DFT results

According to r2SCAN, Rh7Ca4As6 in Im-3m has a density of 7.61 g/cm³, a cohesive energy of 4.66 eV/atom and a states at Fermi level of 0.378 per eV per atom.

At the r2SCAN level, Ga3CuLa in I4mm shows a density of 7.18 g/cm³, an energy above competing phases of -33 meV/atom, a cohesive energy of 3.88 eV/atom and a states at Fermi level of 0.30 per eV per atom.

According to r2SCAN, SrHgC2O6 in P21/c has a density of 4.79 g/cm³ and a cohesive energy of 5.20 eV/atom.

According to r²SCAN+rVV10, NaAl(CN2)2 in C2/m has a density of 2.46 g/cm³ and a cohesive energy of 5.54 eV/atom.

According to r²SCAN+U, Mo3O14P2 in C2 has a density of 3.46 g/cm³ and an energy above competing phases of 42 meV/atom.

According to r²SCAN+rVV10, CdHgSe2 in I-42d (without spin polarization) has a density of 6.62 g/cm³ and a cohesive energy of 2.30 eV/atom.

According to r²SCAN+rVV10, NbInHg2F6 in R-3m has a density of 6.45 g/cm³ and a cohesive energy of 4.01 eV/atom.

At the r2SCAN level, NbF4 in I4/mmm shows a density of 4.12 g/cm³, an energy above competing phases of 21 meV/atom and a cohesive energy of 5.22 eV/atom. Measurements on NbF4 (I4/mmm) find a density of 4.01 g/cm³ (tetragonal, 298 K).